- Ba3GaN3 (space group P63/m), temperature: 300: Boltzmann equation in r2SCAN κl,avg (300 K, phonon BTE, r2SCAN) 2.30 W/mK, minimum principal component of κph(300 K) from the BTE at the r²SCAN level 1.82 W/mK, ratio of κL in the most conductive direction to that in the least conductive at room temperature (Boltzmann transport, r²SCAN) 1.79, r2SCAN BTE mode-averaged phonon linewidth normalized by frequency at room temperature 3.22 %, relative coherence contribution to the lattice thermal conductivity at room temperature (BTE, r2SCAN) 9.84 %
- crystalline Mo3Ni on top of amorphous ZrO2, interfacial oxygen 2 nm⁻²: DFT-r2SCAN (remark: a learned potential made the glass) metal work function after separation from the dielectric 4.704 eV, rigid work of separation 2.697 J/m^2
- TiNbAs (space group Pnma, orthorhombic): DFT-r2SCAN occupation n_3d per Ti atom 2.9, centre of gravity of the occupied Ti 3d states with respect to the Fermi energy -1.98 eV, occupation n_4d per Nb atom 4.5, centre of gravity of the occupied Nb 4d states with respect to the Fermi energy -2.62 eV, occupation n_4s per As atom 1.5, centre of gravity of the occupied As 4s states with respect to the Fermi energy -12.42 eV
- LaAl3(BO3)4 (space group R32, rhombohedral): r2SCAN shifted to the HSE06 gap refractive index for 589 nm light polarised normal to the c axis 1.75, refractive index nc at 589 nm 1.69
- Zr2MnNi2 (space group Immm, orthorhombic): DFT-r2SCAN electronic density of states at the Fermi level N(EF) 0.87 per eV per atom
- PNSe (space group Cmc21, orthorhombic), without spin polarization: r2SCAN+rVV10 theoretical density 3.73 g/cm3, energy of cohesion 3.87 eV/atom
- ErNiGe3 (space group Cmmm, orthorhombic): DFT-r2SCAN G-modulus 65.5 GPa, Young's modulus of elasticity 164 GPa, Poisson's ratio (μ) 0.25, theoretical density 8.41 g/cm3, bulk modulus (K) 108 GPa
- VZn2 (space group P6/mmm, hexagonal), in the VCu2 lattice: v2-sregTM net spin moment 0.5 Bohr magnetons per atom
- Co2N (space group Pnnm, orthorhombic), dilute Nb_Co: DFT-r2SCAN solution energy at the solubility limit 1.50 eV, solute misfit volume 9.2 Å³ per solute atom
- V5Te4 (space group C2/m, monoclinic), without spin polarization: DFT-r2SCAN E_form -0.4 eV/atom
- Rb3P6N11 (space group P4132, cubic): DFT-HSE06 electronic contribution to the dielectric constant 3.24, n 1.80, double refraction 0.000, reflectance in the transparent region below the gap 0.082, clamped-ion polarisability 29.8 Å³ per formula unit
- ScZr2Ru2 (space group Cmcm, orthorhombic): DFT-r2SCAN Sc 3d partial density of states at the Fermi level per eV per Sc atom 0.29, Zr 4d partial density of states at the Fermi level per eV per Zr atom 0.45, Ru 4d partial density of states at the Fermi level per eV per Ru atom 0.22
- Cu2InAlSe3S (space group P1), (01-1) surface, ending in Se over Al, from the bulk band edges: DFT-HSE06 surface IP 5.8 eV
- C3H8ClNO2 (space group P21/c): DFT-HSE06 calculated electronic band gap 6.0 eV
- V2CSb (space group P63/mmc, hexagonal): DFT-r2SCAN (remark: The state that began with all its spins parallel has moments of quite other sizes, and lies 24 meV per spin above this order in r2SCAN, which is far less than in the model. So its spins don't follow the model, and none of these values can be relied on) average spin moment ms per V site including the moments it induces 0.79 μ_B
- C9H20N2O4 (space group Cmc21, orthorhombic): r2SCAN+rVV10 shifted to the HSE06 gap n (E ∥ a, λ = 589 nm) 1.53, refractive index along the b axis at 589 nm 1.60, refractive index nc at 589 nm 1.62